Computed values

BLYP run on rutile-type nickel(II) fluoride finished: unit-cell volume (6 atoms) = 70.92 Å³, volume per atom = 11.82 Å³
r²SCAN+D3(BJ) run on tetragonal WAs2 (tungsten diarsenide) (I4/mmm) finished: conventional cell volume = 108.8 Å³, number of formula units Z = 2, volume per atom = 18.14 Å³
DFT (r2SCAN) run on orthorhombic Ni14CoMn (Amm2) finished: volume of the unit cell (Z = 2) = 343.1 Å³, volume per atom = 10.72 Å³
DFT (r2SCAN) run on rhombohedral HgMg3Te3Se (R3m) finished: unit-cell volume (hexagonal axes, 24 atoms) = 773.5 Å³, volume per atom = 32.23 Å³